First-principles data

TlIn<sub>2</sub>F<sub>7</sub> [Cmmm, no. 65] / r2SCAN, harmonic / lowest optical phonon at Γ (negative if imaginary) by r2SCAN: 30 cm⁻¹ / highest phonon at Γ without the LO shift by r2SCAN: 531 cm⁻¹ / lowest phonon among the waves that double the cell (negative if imaginary) by r2SCAN: -39 cm⁻¹ / most imaginary phonon (negative, or 0 if there is none) by r2SCAN: -39 cm⁻¹ / top of the phonon spectrum by r2SCAN: 584 cm⁻¹
Cs<sub>2</sub>PoI<sub>6</sub> [Fm-3m, no. 225], element: Cs / r2SCAN+rVV10, harmonic / lowest optical phonon at Γ (negative if imaginary) by r2SCAN: 9 cm⁻¹ / highest phonon at Γ without the LO shift by r2SCAN: 142 cm⁻¹ / lowest phonon among the waves that double the cell (negative if imaginary) by r2SCAN: 11 cm⁻¹ / most imaginary phonon (negative, or 0 if there is none) by r2SCAN: 0 cm⁻¹ / top of the phonon spectrum by r2SCAN: 160 cm⁻¹ / mean phonon frequency by r2SCAN: 62 cm⁻¹
LiTl<sub>2</sub>GaF<sub>6</sub> [Fm-3m, no. 225], element: Li / r2SCAN, harmonic / lowest optical phonon at Γ (negative if imaginary) by r2SCAN: 62 cm⁻¹ / highest phonon at Γ without the LO shift by r2SCAN: 496 cm⁻¹ / lowest phonon among the waves that double the cell (negative if imaginary) by r2SCAN: 17 cm⁻¹ / top of the phonon spectrum by r2SCAN: 496 cm⁻¹
VSi<sub>2</sub> [I4/mmm, no. 139] / r2SCAN, harmonic / lowest optical phonon at Γ (negative if imaginary) by r2SCAN: 305 cm⁻¹ / highest phonon at Γ without the LO shift by r2SCAN: 411 cm⁻¹ / lowest phonon among the waves that double the cell (negative if imaginary) by r2SCAN: 199 cm⁻¹ / most imaginary phonon (negative, or 0 if there is none) by r2SCAN: 0 cm⁻¹ / top of the phonon spectrum by r2SCAN: 415 cm⁻¹ / mean phonon frequency by r2SCAN: 299 cm⁻¹
B2 YRh [Pm-3m], at: M / r2SCAN, harmonic / lowest optical phonon at Γ (negative if imaginary) by r2SCAN: 144 cm⁻¹ / highest phonon at Γ without the LO shift by r2SCAN: 144 cm⁻¹ / lowest phonon among the waves that double the cell (negative if imaginary) by r2SCAN: 87 cm⁻¹ / most imaginary phonon (negative, or 0 if there is none) by r2SCAN: 0 cm⁻¹ / top of the phonon spectrum by r2SCAN: 214 cm⁻¹ / mean phonon frequency by r2SCAN: 128 cm⁻¹
Na<sub>3</sub>AgBr<sub>4</sub> [Pm-3m, no. 221], element: Ag / r2SCAN+rVV10, harmonic / lowest optical phonon at Γ (negative if imaginary) by r2SCAN: 38 cm⁻¹ / highest phonon at Γ without the LO shift by r2SCAN: 174 cm⁻¹ / lowest phonon among the waves that double the cell (negative if imaginary) by r2SCAN: 30 cm⁻¹ / most imaginary phonon (negative, or 0 if there is none) by r2SCAN: 0 cm⁻¹ / top of the phonon spectrum by r2SCAN: 211 cm⁻¹ / mean phonon frequency by r2SCAN: 110 cm⁻¹
Y<sub>2</sub>ScB<sub>4</sub>N [P6<sub>3</sub>/mmc, no. 194] / r2SCAN, harmonic / lowest optical phonon at Γ (negative if imaginary) by r2SCAN: 80 cm⁻¹ / highest phonon at Γ without the LO shift by r2SCAN: 675 cm⁻¹ / lowest phonon among the waves that double the cell (negative if imaginary) by r2SCAN: 45 cm⁻¹ / most imaginary phonon (negative, or 0 if there is none) by r2SCAN: 0 cm⁻¹ / top of the phonon spectrum by r2SCAN: 694 cm⁻¹ / mean phonon frequency by r2SCAN: 404 cm⁻¹
Li4Cu2NiO5 [C2/m] / harmonic phonons (r2SCAN, with PBEsol+U's Born charges) / lowest optical phonon at Γ (negative if imaginary) by r2SCAN: 76 cm⁻¹ / highest phonon at Γ without the LO shift by r2SCAN: 671 cm⁻¹ / lowest phonon among the waves that double the cell (negative if imaginary) by r2SCAN: 39 cm⁻¹ / most imaginary phonon (negative, or 0 if there is none) by r2SCAN: 0 cm⁻¹ / top of the phonon spectrum by r2SCAN: 767 cm⁻¹ / mean phonon frequency by r2SCAN: 388 cm⁻¹
Cs<sub>2</sub>AgYBr<sub>6</sub> [Fm-3m, no. 225] / r2SCAN+rVV10, harmonic / lowest optical phonon at Γ (negative if imaginary) by r2SCAN: -12 cm⁻¹ / highest phonon at Γ without the LO shift by r2SCAN: 202 cm⁻¹ / lowest phonon among the waves that double the cell (negative if imaginary) by r2SCAN: -8 cm⁻¹ / most imaginary phonon (negative, or 0 if there is none) by r2SCAN: -12 cm⁻¹ / top of the phonon spectrum by r2SCAN: 233 cm⁻¹ / frequency of the octahedra's tilt (negative if imaginary) by r2SCAN: -12 cm⁻¹
ternary skutterudite Ge3Ir2Se3 [R-3], element: Ge / r2SCAN+rVV10, harmonic / lowest optical phonon at Γ (negative if imaginary) by r2SCAN: 74 cm⁻¹ / highest phonon at Γ without the LO shift by r2SCAN: 315 cm⁻¹ / lowest phonon among the waves that double the cell (negative if imaginary) by r2SCAN: 51 cm⁻¹ / most imaginary phonon (negative, or 0 if there is none) by r2SCAN: 0 cm⁻¹ / top of the phonon spectrum by r2SCAN: 315 cm⁻¹ / mean phonon frequency by r2SCAN: 185 cm⁻¹
LiAlS<sub>2</sub> [Pna2<sub>1</sub>, no. 33] / r2SCAN, harmonic / lowest optical phonon at Γ (negative if imaginary) by r2SCAN: 97 cm⁻¹ / highest phonon at Γ without the LO shift by r2SCAN: 474 cm⁻¹ / lowest phonon among the waves that double the cell (negative if imaginary) by r2SCAN: 73 cm⁻¹ / most imaginary phonon (negative, or 0 if there is none) by r2SCAN: 0 cm⁻¹ / top of the phonon spectrum by r2SCAN: 528 cm⁻¹ / mean phonon frequency by r2SCAN: 290 cm⁻¹
orthorhombic PtSi [Pnma, no. 62] / r2SCAN, harmonic / lowest optical phonon at Γ (negative if imaginary) by r2SCAN: -28 cm⁻¹ / highest phonon at Γ without the LO shift by r2SCAN: 411 cm⁻¹ / lowest phonon among the waves that double the cell (negative if imaginary) by r2SCAN: 27 cm⁻¹ / most imaginary phonon (negative, or 0 if there is none) by r2SCAN: -28 cm⁻¹ / top of the phonon spectrum by r2SCAN: 420 cm⁻¹